## hexagonal GaFeMn [P6<sub>3</sub>/mmc]
r2SCAN results
largest local moment: 3.49 Bohr magnetons
saturation magnetization: 1.75 T
magnitude of the spin polarisation of the Fermi-level density of states: 70 %
energy of the lowest non-ferromagnetic order relative to the ferromagnetic state: 29 meV per magnetic atom

## monoclinic lead arsenite [P2<sub>1</sub>/c]
r2SCAN results
hole eff. mass (c direction): 0.72 m₀
hole effective mass perpendicular to the bc plane: 2.3 m₀
hole effective mass along b: 6.1 m₀

## orthorhombic Al<sub>5</sub>ZnPd<sub>6</sub> [Immm]
r2SCAN results
plasma energy: 7.70 eV
rms band velocity at the Fermi level: 10.2 ×10⁵ m/s
product of resistivity and mean free path: 8.66 ×10⁻¹⁶ Ω m²
smallest intraband plasma frequency: 7.51 eV
ω<sub>p</sub>,max: 7.82 eV
product of bulk resistivity and mean free path (ρ<sub>0λ</sub>) along the optimal axis: 8.35 ×10⁻¹⁶ Ω m²

## GaSb/Al0.6875Ga0.3125Sb on GaSb(001)
HSE06 + SOC results
conduction band lineup (Al<sub>0.6875</sub>Ga<sub>0.3125</sub>Sb measured from GaSb): 0.442 eV
valence band lineup (GaSb measured from Al<sub>0.6875</sub>Ga<sub>0.3125</sub>Sb): 0.304 eV
calculated energy gap of GaSb: 0.589 eV
calculated energy gap of Al<sub>0.6875</sub>Ga<sub>0.3125</sub>Sb: 1.335 eV

## cubic V<sub>6</sub>GeSi [Pm-3]
r2SCAN results
plasma energy: 3.35 eV
rms band velocity at the Fermi level: 2.27 ×10⁵ m/s
product of resistivity and mean free path: 10.8 ×10⁻¹⁶ Ω m²
spin polarization P of the electric current: -22 %

## monoclinic BiSn<sub>2</sub>La<sub>6</sub>Te<sub>3</sub> [C2/m]
r2SCAN+rVV10 results
main component V<sub>zz</sub> of the EFG tensor at Sn: 1.70 ×10²¹ V/m²
tin electric field gradient (EFG) asymmetry parameter: 0.12
main component V<sub>zz</sub> of the EFG tensor at Bi: 5.34 ×10²¹ V/m²
bismuth electric field gradient (EFG) asymmetry parameter: 0.52
absolute value of the nuclear quadrupole coupling constant of bismuth: 54.5 MHz
highest nuclear quadrupole resonance frequency of bismuth: 8.88 MHz

## monoclinic PaSe<sub>2</sub>S [P2<sub>1</sub>/m]
r2SCAN+rVV10 results
6d-projected local density of states at the Fermi level per eV per protactinium atom: 0.096
5f-projected local density of states at the Fermi level per eV per protactinium atom: 1.80
4p-projected local density of states at the Fermi level per eV per selenium atom: 0.14
3p-projected local density of states at the Fermi level per eV per sulfur atom: 0.018

## monoclinic GaIn<sub>5</sub>P<sub>6</sub> [Pm]
r2SCAN results
calculated bandgap: 1.04 eV

## Si0.25Ge0.75/Si0.09375Ge0.90625 on Si0.25Ge0.75(001)
HSE06 + SOC results
conduction band lineup (Si<sub>0.09375</sub>Ge<sub>0.90625</sub> measured from Si<sub>0.25</sub>Ge<sub>0.75</sub>): 0.040 eV
valence band lineup (Si<sub>0.25</sub>Ge<sub>0.75</sub> measured from Si<sub>0.09375</sub>Ge<sub>0.90625</sub>): -0.158 eV
calculated energy gap of Si<sub>0.25</sub>Ge<sub>0.75</sub>: 0.925 eV
calculated energy gap of Si<sub>0.09375</sub>Ge<sub>0.90625</sub>: 0.806 eV

## Cu2InVS4 [Ama2]
r2SCAN + SOC results
valence-band spin-splitting energy: 0.00 meV
spin-splitting parameter α of the valence band: 0.10 eV Å
conduction-band spin splitting: 0.00 meV

## Ag5NiBr8 [Immm]
r2SCAN+U+rVV10 results
average Ag Bader charge: 0.56 e
average Ni Bader charge: 1.03 e
average Br Bader charge: -0.48 e

## tetragonal AuAg<sub>4</sub>F [P4/mmm]
r2SCAN results
average interband ε₂ between 800 and 2500 nm: 8.1

## tetragonal protactinium dicarbide [I4/mmm]
r2SCAN results
formation energy from the elements: -0.38 eV/atom

## tetragonal In<sub>2</sub>PdCo [P4/mmm]
r2SCAN results
absorptive part of the interband relative permittivity at 0.5 eV: 20
absorptive part of the interband relative permittivity at 0.75 eV: 19
absorptive part of the interband relative permittivity at 1 eV: 10
absorptive part of the interband relative permittivity at 1.25 eV: 9.6
absorptive part of the interband relative permittivity at 1.5 eV: 9.4
absorptive part of the interband relative permittivity at 2 eV: 14

## monoclinic InLaBa<sub>2</sub>Se<sub>4</sub> [P2/m]
r2SCAN+rVV10 results
hydrostatic pressure coefficient of the energy gap: -130 meV/GPa
calculated dE_g/d ln V: 5.40 eV
calculated dE_g^dir/d ln V: 4.48 eV
B: 41.5 GPa

## cubic PbMgF<sub>6</sub> [Fm-3m]
PET-MAD-S 1.6 (machine-learned potential) results
remark: without LO-TO splitting
top zone-centre optical mode: 621 cm-1

## hexagonal Al<sub>3</sub>Cu<sub>2</sub>Th [P6/mmm]
r2SCAN results
volumetric mass density: 7.11 g/cm3
energy relative to competing phases: -8 meV per atom
cohesive energy of the solid: 4.54 eV/atom
density of states at the Fermi energy: 0.35 per eV per atom

## cubic NiCaRb<sub>2</sub>F<sub>6</sub> [Fm-3m]
r2SCAN+U results
average volume per atom: 15.4 Å^3/atom

## orthorhombic AgYSSe [Cmm2]
PET-OMat-S (machine-learned potential) results
remark: without LO-TO splitting
top zone-centre optical mode: 284 cm-1

## cubic PtV<sub>6</sub>Ge [Pm-3]
r2SCAN results
abs(m<sub>spin</sub>) on V (SOC): 0.50 Bohr magnetons

## monoclinic GaFeMn<sub>2</sub>N [C2/m]
r2SCAN results
formation energy from the elements: -0.33 eV/atom

## monolayer WSSe (Se side down) on Pd(111)
r2SCAN+rVV10 with HSE06 band edges results
remark: this method failed a lab check: a barrier's change between two contacts, against spectra
n-SBH: 1.27 eV
p-SBH: 0.664 eV

## tetragonal CaTl<sub>2</sub>F<sub>4</sub> [I4/mmm]
r2SCAN results
electron band mass: 0.56 m₀

## Ag3IBr6 [P21]
r2SCAN+rVV10 results
main component V<sub>zz</sub> of the EFG tensor at I: -135 ×10²¹ V/m²
iodine electric field gradient (EFG) asymmetry parameter: 0.33
absolute value of the nuclear quadrupole coupling constant of iodine: 2249 MHz
highest nuclear quadrupole resonance frequency of iodine: 661 MHz

## monoclinic RuRaCl<sub>6</sub> [C2/c]
r2SCAN+rVV10 results
nearest-neighbour Ru–Cl distance: 2.30 angstrom
nearest-neighbour Ra–Cl distance: 3.26 angstrom

## trigonal HfLaSbO<sub>6</sub> [P312]
r2SCAN results
C11: 263 GPa
C12: 130 GPa
C13: 95.0 GPa
C33: 154 GPa
C44: 57.6 GPa
C15: 19.7 GPa

## AgBi3O2(PO4)2 [P1], electrons
HSE06 + SOC results
absolute Seebeck coefficient S(T = 600 K) at doping level N = 1e+18 cm⁻³: -689 μV K⁻¹
absolute Seebeck coefficient S(T = 600 K) at doping level N = 1e+19 cm⁻³: -491 μV K⁻¹
absolute Seebeck coefficient S(T = 600 K) at doping level N = 1e+20 cm⁻³: -294 μV K⁻¹
absolute Seebeck coefficient S(T = 600 K) at doping level N = 1e+21 cm⁻³: -111 μV K⁻¹

## α-MoSi2 [I4/mmm], holes
r2SCAN + SOC results
remark: The undoped crystal's own electrons and holes change the coefficient by 10 μV/K or more up to 10²¹ per cm³ at 300 K, up to 10²¹ at 600 K and up to 10²¹ at 900 K, and the second set's often at heavier doping and lower temperature too. Those values hang on the overlap, and on giving electrons and holes the same relaxation time. HSE06 gives these bands no gap
absolute Seebeck coefficient S(T = 300 K) at doping level N = 1e+18 cm⁻³: 0 μV K⁻¹
absolute Seebeck coefficient S(T = 300 K) at doping level N = 1e+19 cm⁻³: 0 μV K⁻¹
absolute Seebeck coefficient S(T = 300 K) at doping level N = 1e+20 cm⁻³: 0 μV K⁻¹
absolute Seebeck coefficient S(T = 300 K) at doping level N = 1e+21 cm⁻³: 1 μV K⁻¹

## tetragonal In<sub>4</sub>Mg<sub>4</sub>Ca<sub>5</sub> [I4/m]
r2SCAN results
B: 35.7 GPa

## monoclinic C<sub>6</sub>H<sub>4</sub>CdN<sub>4</sub>S<sub>2</sub> [P2<sub>1</sub>/m]
r2SCAN+rVV10 results
nearest-neighbour C–H distance: 1.08 angstrom
nearest-neighbour C–N distance: 1.18 angstrom
nearest-neighbour C–S distance: 1.63 angstrom
nearest-neighbour Cd–N distance: 2.28 angstrom

## orthorhombic Ti<sub>2</sub>AcNaO<sub>6</sub> [Imm2]
r2SCAN shifted to the HSE06 gap results
direct absorption onset at α = 1 μm⁻¹: 3.70 eV
calculated absorption onset relative to the band gap: 0.21 eV
direct absorption onset at α = 10 μm⁻¹: 4.06 eV
optical absorption coefficient for vertical transitions at a wavelength of 589 nm: 0.00 per μm
η<sub>max</sub> of an ideal 0.5 μm thick solar cell (direct transitions only): 0.7 %

## C8H6F3NO [P-1]
rVV10 results
lowest zone-center optical phonon frequency (negative if imaginary): 42.85 cm-1